Computed values

crystal & space group & functional & mean Bader charge on scandium atoms [e] & mean Bader charge on manganese atoms [e] & mean Bader charge on gallium atoms [e] & mean Bader charge on germanium atoms [e] \\
\hline
hexagonal Sc3MnGa3Ge2 & P-62m, No. 189 & r2SCAN meta-GGA & 1.49 & -0.30 & -0.39 & -1.50 \\